DFT results

formula  symmetry  system  method  result
MgHgO2  R-3m  at 16 GPa  DD-r²SCANH  computed smallest valence-to-conduction band gap at the same k-point 3.882 eV
rhombohedral Mn4GeS8  R-3m  -  DFT (r2SCAN)  magnetic moment per atom 1.1 Bohr magnetons per atom